## Co3Fe12Ni [Pm-3m]
GGA-PBEsol results
volume of the conventional unit cell (Z = 1): 176.1 Å³
volume per atom: 11.01 Å³

## Ag2In [Pnma]
r2SCAN+D4 results
unit cell volume: 222.9 Å³
number of atoms in the cell: 12

## B2Mo [P6_3/mmc]
r²SCAN results
cell volume V (6 atoms): 57.12 Å³

## Co3IrTa2 [R-3m]
PET-OMat-S (machine-learned potential) results
conventional cell volume (hexagonal axes): 243.3 Å³
number of atoms in the cell: 18
volume per atom: 13.52 Å³

## Ag5CaIn7 [Imm2]
r²SCAN results
cell volume V: 568.4 Å³
number of formula units Z: 2

## Co12Rh3Pt [Imm2]
r²SCAN results
unit cell volume (Z = 2): 375.4 Å³

## Ga(SO4)F [C2/c]
r2SCAN+rVV10 results
unit cell volume (28 atoms): 318.4 Å³
volume per atom: 11.37 Å³

## hexaiodobenzene (C6I6)
r2SCAN+D3(BJ)-ATM results
volume of the conventional unit cell (24 atoms): 616.2 Å³

## Ag2CsO4V [I-42m]
r2SCAN+rVV10 results
unit-cell volume: 261.6 Å³
number of formula units Z: 2
volume per atom: 16.35 Å³

## C8TaTi6W [P2/m]
GGA-PBEsol results
unit cell volume (Z = 1): 161.3 Å³
volume per atom: 10.08 Å³

## CaGeRu2SiSr [P4mm]
PET-OMAD-S (machine-learned potential) results
cell volume V: 125.2 Å³
number of atoms in the cell: 6
volume per atom: 20.87 Å³

## Rh3Ta2Y [P4/mmm]
DFT-LDA results
volume of the unit cell (6 atoms): 100.4 Å³

## ZrSiS [P4/nmm]
PET-OMat-S+D3(BJ) (machine-learned potential) results
unit cell volume: 99.26 Å³
number of atoms in the cell: 6

## AuPd5 [P4/mmm]
DFT-LDA results
volume of the conventional unit cell: 87.26 Å³
number of formula units Z: 1

## Ga2Al2NP3 [P3m1]
HSE results
cell volume V: 141.5 Å³
number of formula units Z: 1

## ZrTiMo [P3m1]
PET-OMAD-S (machine-learned potential) results
unit cell volume (Z = 1): 52.09 Å³
volume per atom: 17.36 Å³

## rock-salt CdTe [Fm-3m]
MACE-MPA-0 (machine-learned potential) results
volume of the conventional unit cell: 231.9 Å³
number of formula units Z: 4

## Sb2Te3 [C2/m]
PBE+D3(BJ) results
cell volume V (10 atoms): 320.6 Å³
volume per atom: 32.06 Å³

## AgY5 [C2/m]
r²SCAN results
cell volume (12 atoms): 364.9 Å³
volume per atom: 30.41 Å³

## Ba4Ge4H [P2_1/m]
r2SCAN+rVV10 results
volume of the conventional unit cell (Z = 2): 530.1 Å³

## Au4Ge [I4/m]
PET-OMAD-S (machine-learned potential) results
volume of the conventional unit cell (10 atoms): 171.6 Å³

## CoS16Se15Y16 [P1]
r²SCAN results
volume of the unit cell: 1152 Å³
number of formula units Z: 1

## PtScSi [I4_1md]
r²SCAN results
unit cell volume (Z = 4): 216.7 Å³
volume per atom: 18.06 Å³

## Ge2Mn2Y [I4/mmm]
r²SCAN results
unit-cell volume: 181.0 Å³
number of atoms in the cell: 10